Cu₇Co [No. 187], fixed Cu₇Ag cell by PBEsol+DMFT => Sommerfeld coefficient 44.784 mJ/(mol K²)